DFT results

orthorhombic KTlGeCl5Br (#44) | MVS | me* 0.51 m_e
tetragonal Mg2PbSiP4 (#82) | PBEsol | me* 0.34 m_e
monoclinic Ca2NiTa2O8 (#15) | r²SCAN+U | me* 3.70 m_e
rhombohedral CdSiBr6 (#148) | MS2 | me* 0.37 m_e
orthorhombic Rb2NaTlP2 (#72) | r²SCAN+rVV10 | me* 0.27 m_e
trigonal Cs2Ga6Ge3S14 (#164) | r²SCAN+rVV10 | me* 0.50 m_e
Rb2Pu3AsO12 (P1) | r2SCAN | me* 6.60 m_e
K2CoSnO4 (I-4) | r²SCAN+U | me* 0.40 m_e
rhombohedral NaFeO3 (#167) | r2SCAN (remark: not the ground state; doubtful: the gap is so narrow that the bands may be inverted) | me* 0.54 m_e
NaLaSSe (R3m) | HSE06 | me* 0.56 m_e
orthorhombic Rb3PaS4 (#65) | r²SCAN+rVV10 | me* 7.90 m_e
SrCaCdS3 (C2/c) | rev-vdW-DF2 | me* 0.26 m_e
cubic Cs2SBr6 (#225) | r²SCAN+rVV10 | me* 0.41 m_e
LaAlTiO5 (C2/c) | HSE06 | me* 3.27 m_e
V4O3F9 (C2) | r²SCAN+U | me* 25.00 m_e
tetragonal MgLuNO (#123) | r2SCAN | me* 0.24 m_e